First-principles data

Task: estimate the r²SCAN result for Ac2CdZrO6 in P2_1/c.
Answer: mean electron mass 0.41 m_e

Task: estimate the r²SCAN result for Rb3PbZn2F9 in P-3m1.
Answer: mean electron mass 0.54 m_e

Q: What does r2SCAN+rVV10 give for KSrPrBr6 in P-31c?
A: The mean electron mass is 4.00 m_e.

Task: estimate the HSE result for β-quartz-type aluminum orthophosphate.
Answer: mean electron mass 0.54 m_e